Computed values

Compound	Symmetry	System	Theory	Remark	Result	experiment
orthorhombic GeSiTi	#38	biaxially strained by -1.5% in the (010) plane	DFT (PBEsol)	-	average volume per atom 14.5 Å³/atom	-
rhombohedral O3SiV	#148	-	hybrid DFT (HSE06)	-	total magnetic moment per atom 0.00 μB/atom	-
orthorhombic Mg2O3Sr	#59	-	DFT (r2SCAN)	-	E_f -2.90 eV atom⁻¹	-
tetragonal As3NiRh4Sr2	#115	-	r²SCAN + spin-orbit coupling	-	MAE per unit volume -0.22 MJ/m³; magnetic anisotropy energy (MAE) -0.24 meV per magnetic atom; spin magnetisation 0.06 T	-
monoclinic NaP2S6Sb	#4	-	DFT (r2SCAN)	signs depend on the cell's orientation	second-order non-linear optical coefficient d22 39.4 pm/V; second-order non-linear optical coefficient d16 6.40 pm/V; second-order non-linear optical coefficient d14 -3.91 pm/V; second-order non-linear optical coefficient d23 1.63 pm/V	-
tetragonal O4PtV	#109	-	r²SCAN+U+rVV10	-	total magnetic moment per atom 0.00 μB/atom	-
tetragonal AlMg3Sr4	#123	-	DFT (r2SCAN)	-	Sr 4d PDOS at E_F (states/eV/Sr atom) 0.88; Al 3p PDOS at E_F (states/eV/Al atom) 0.77	-
NdSeF	P4/nmm	(111) surface, ending in Nd over Se	DFT (r2SCAN)	4f levels left out	calculated electronic band gap of the surface 1.37 eV	-
Yb2CuGe6	C2/m	-	DFT (r2SCAN)	-	plasma energy ħω_p 2.56 eV; Fermi-surface rms average of v_F 3.09 ×10⁵ m/s; ρλ 25.6 ×10⁻¹⁶ Ω m²; ω_p,min 1.99 eV; ħω_p (max) 2.98 eV; figure of merit ρλ along the optimal transport axis 19.8 ×10⁻¹⁶ Ω m²	-
orthorhombic Au3Ca2Y	#65	-	DFT (r2SCAN)	-	Ca 3d PDOS at E_F (states/eV/Ca atom) 0.45; Y 4d PDOS at E_F (states/eV/Y atom) 0.92; Au 5d PDOS at E_F (states/eV/Au atom) 0.063	-
monoclinic Au4CdP12	#14	-	DFT (r2SCAN)	-	calculated lowest direct bandgap 0.67 eV	-
Rb2PbSb2	Ibam	-	PET-OMat-S (machine-learned potential)	-	Hill shear modulus 3.06 GPa; Hill-averaged Young's modulus 8.48 GPa; ν (Hill average) 0.384; longitudinal sound speed in the polycrystalline material 1.916 km/s; S-wave velocity of the polycrystalline material 0.832 km/s; Debye characteristic temperature from elastic data 77.73 K	-
trigonal Bi4GeTe7	#164	biaxially strained by -1% in the (0001) plane	r²SCAN+rVV10	-	a-axis lattice constant 4.315 Å; cell length c 24.68 Å; crystallographic density D_x 7.518 g/cm^3; mean nearest-neighbour (NN) spacing 3.048 Å; minimum first-shell distance around Te 2.990 Å; longest Te bond length in the first coordination shell 3.257 Å	unstrained Bi4GeTe7 (hexagonal, P-3m1): density 7.61 g/cm³; unstrained Bi4GeTe7 (trigonal, P-3m1): a = 4.351 Å
cubic Cd2O7Sb2	#227	-	DFT (r2SCAN)	-	total magnetic moment per atom 0.00 μB/atom	-
cubic Au3Zn	#221	-	hybrid DFT (HSE06)	-	DOS near E_F (about ±0.2 eV) 0.252 states/eV per atom; average Fermi velocity 13.02 10⁵ m/s; Hill shear modulus 24.23 GPa; Hill-averaged Young's modulus 68.67 GPa; stiffness matrix element C11 155.6 GPa; stiffness matrix element C12 128.9 GPa	-
monoclinic Ag2Cl8INa	#10	-	r²SCAN+rVV10	-	calculated lowest direct bandgap 0.55 eV; calculated band gap with SOC 0.54 eV	-